Computed values

| crystal | space group | case | functional | remark | result |
|---|---|---|---|---|---|
| K2NpMoO6 | I4/mmm | - | r2SCAN+U | - | mean Bader basin volume V_Bader of K 16.6 Å³; mean Bader basin volume V_Bader of Np 13.9 Å³; mean Bader basin volume V_Bader of Mo 10.4 Å³; mean Bader basin volume V_Bader of O 13.5 Å³ |
| KNaZnO2 | C2/c, monoclinic | Se(O) defect, doped with 25% selenium | DD-r2SCANH | - | calculated widest band gap in the vicinity of the Fermi level 4.353 eV; calculated electronic gap between occupied and empty levels 4.353 eV |
| Cs2PoBrCl5 | I4mm | +3% biaxial strain in the (100) plane | r²SCAN | - | lowest optical phonon frequency at Γ (imaginary shown as negative) 21.96 cm⁻¹; ⟨ε∞⟩ 2.984; mean long-wavelength refractive index 1.728 |
| CaLa3Rh | Pm-3m, cubic | - | r²SCAN | - | electric field gradient Vzz at Ca 0.00 ×10²¹ V/m²; electric field gradient Vzz at La -3.56 ×10²¹ V/m²; (Vxx − Vyy)/Vzz at the La site 0.00; La NQCC (absolute value) 17.7 MHz; highest nuclear quadrupole resonance frequency of lanthanum 3.80 MHz; electric field gradient Vzz at Rh 0.00 ×10²¹ V/m² |
| YAsO | Imm2 | - | r²SCAN | - | 4d-projected electron count per Y site in the occupied bands 1.3; centre of gravity of the occupied Y 4d states with respect to the Fermi energy -4.89 eV; 4s-projected electron count per As site in the occupied bands 1.7; centre of gravity of the occupied As 4s states with respect to the Fermi energy -11.19 eV; 4p-projected electron count per As site in the occupied bands 3.4; centre of gravity of the occupied As 4p states with respect to the Fermi energy -3.38 eV |
| D022 VPd3 | I4/mmm | Mo substituting for V, 20% Mo | PBEsol+DMFT | - | long-time d-shell moment in the paramagnet (maximum over sites) 1.210 μB; maximum short-time (τ = 0) d-shell moment 2.259 μB |
| FrMo(SO4)2 | P-3 | - | r2SCAN+U | - | VB effective density of states at 300 K 1.3e+21 per cm³; splitting between the top valence band and the next same-spin band 0.29 eV; splitting between the highest spin-up and highest spin-down valence states 1.44 eV |
| HfTa2N2 | P63/mmc | - | r²SCAN | - | calculated energy gap 0.0 eV |
| InAs–InxAl1−xSb (x = 0.125) heterointerface, strained to In0.125Al0.875Sb (001) | - | - | HSE06 + SOC | - | ΔEc (second layer relative to the first layer) 1.52 eV; ΔEv (first layer relative to the second layer) -0.129 eV; calculated band gap of the first layer 0.100 eV; calculated band gap of the second layer 1.49 eV |
| SrBe13 | Fm-3c | (100) surface, ending in Sr over 2 Be | r²SCAN | - | vacuum work function 1.9 eV |
| Ba2PtIn2 | C2/m, monoclinic | - | r²SCAN | - | formation energy from the elements -0.7 eV per atom |
| Sc2Mg2Ag3Zn | P-4m2 | - | r²SCAN | - | maximum ρλ over the transport axes 12.9 ×10⁻¹⁶ Ω m² |
| RhPSe | P2_13, cubic | - | r²SCAN | - | lowest optical phonon frequency at Γ (imaginary shown as negative) 146.2 cm⁻¹ |
| SrGaAl3 | I4mm, tetragonal | - | r²SCAN | - | reflectivity for light of wavelength 450 nm 64 %; reflectivity for light of wavelength 550 nm 58 %; reflectivity for light of wavelength 633 nm 57 %; reflectivity for light of wavelength 650 nm 55 % |
| mercury chromium sulfide | Fd-3m, cubic | - | HSEsol | - | formation energy from the elements -0.9 eV per atom |
| SnI4 | P-43m | - | r2SCAN shifted to the HSE06 gap + SOC | - | direct absorption coefficient at 589 nm 3.4 per μm; maximum theoretical PV efficiency for a 0.5-micrometer-thick absorber (direct absorption only) 29.7 % |
| RbHoSe4 | P4/nbm, tetragonal | - | r2SCAN+rVV10 shifted to the HSE06 gap | 4f levels left out | calculated absorption onset energy minus bandgap 1.21 eV; E_onset (direct absorption, α = 10/μm) 2.70 eV; direct absorption coefficient at 589 nm 0.00 per μm; maximum theoretical PV efficiency for a 0.5-micrometer-thick absorber (direct absorption only) 6.0 % |
| Ba2WO3F4 | Cc | - | r²SCAN | signs depend on the cell's orientation | electronic contribution to the Pockels coefficient r33 0.76 pm/V; electronic contribution to the Pockels coefficient r23 0.58 pm/V; electronic contribution to the Pockels coefficient r31 -0.28 pm/V; electronic contribution to the Pockels coefficient r21 -0.12 pm/V; electronic contribution to the Pockels coefficient r53 -0.23 pm/V; electronic contribution to the Pockels coefficient r42 0.51 pm/V |
| LaTeF | P6_3/mmc, hexagonal | - | HSE06 | - | calculated energy gap 1.6 eV |
| Mg3Hg3S2Te4 | P3m1, trigonal | - | PET-MAD-S 1.6 (machine-learned potential) | - | formation energy from the elements -0.7 eV per atom |
| Sc3NiZn2 | P4/mmm, tetragonal | - | r²SCAN | - | maximum ρλ over the transport axes 11.9 ×10⁻¹⁶ Ω m² |
| Ni3PdCu | C2/m, monoclinic | - | r²SCAN | - | on-site magnetic moment m_Pd 0.17 μB |
| Sn2InSbTe5 | P2_1, monoclinic | two-dimensional crystal, 2 layers thick | optPBE-vdW | - | calculated energy gap 0.8 eV |
| scandium monogermanide | Pnma, orthorhombic | - | r²SCAN | - | PDOS(EF) of scandium 3d orbitals per eV per atom of Sc 0.63; PDOS(EF) of germanium 4s orbitals per eV per atom of Ge 0.008; PDOS(EF) of germanium 4p orbitals per eV per atom of Ge 0.15 |
| Fe2NiAl | Immm, orthorhombic | - | r²SCAN | - | reflectivity for light of wavelength 450 nm 48 %; reflectivity for light of wavelength 550 nm 51 %; reflectivity for light of wavelength 633 nm 58 %; reflectivity for light of wavelength 650 nm 59 % |
| Cs4Y3NpTe8 | R-3m, rhombohedral | - | r2SCAN+rVV10 | - | formation energy from the elements -1.6 eV per atom |
| Co8Ni24Si32C | Cm, monoclinic | without spin polarization | r²SCAN | - | mass per unit volume 6.07 g/cm³; cohesive energy (E_coh) 5.12 eV per atom; density of states at the Fermi energy 0.266 per eV per atom |
| ordered CdSe0.75S0.25 | R3m, rhombohedral | - | Boltzmann equation in r2SCAN | - | Wigner coherence term as a fraction of the total lattice thermal conductivity at 300 K (r2SCAN, Boltzmann transport) 2.00 %; r2SCAN Boltzmann-transport lattice thermal conductivity anisotropy (highest/lowest direction) at 300 K 1.01; κ_lat along the lowest-conductivity axis (T = 300 K, BTE, r²SCAN) 6.02 W m-1 K-1; mean ratio of phonon line width to phonon frequency at 300 K (DFT-BTE, r2SCAN) 2.40 %; avg. lattice thermal conductivity (LTC) at 300 K with the r2SCAN meta-GGA 6.05 W m-1 K-1 |
| Ti3Ge | Pmmn, orthorhombic | - | r²SCAN | - | plasma frequency ωp 2.34 eV; √⟨v_F²⟩ 2.42 ×10⁵ m/s; ρ0 × λ 23.6 ×10⁻¹⁶ Ω m²; min. plasma freq. 2.10 eV; ωp,max 2.69 eV; resistivity–mean free path product along the best axis 18.7 ×10⁻¹⁶ Ω m² |
| Ba2TiO4(10-1) [P2_1/c] covered by Ag(111) [Fm-3m] | - | - | r2SCAN+rVV10 | this method failed a lab check: work of separation | work of separation 0.80 J/m² |
| NASICON-type potassium zirconium phosphate | - | - | r²SCAN | - | VB1–VB2 splitting 0.03 eV |
| ordered ZnSe0.2S0.8 | I-4m2, tetragonal | Se(i) defect, in the growth environment that most promotes this defect | r2SCAN with HSE06 band edges | - | defect formation energy of the +2 charge state for EF at the valence band edge 1.57 eV; defect formation energy of the +1 charge state for EF at the valence band edge 2.04 eV; defect formation energy of the 0 charge state for EF at the valence band edge 2.82 eV |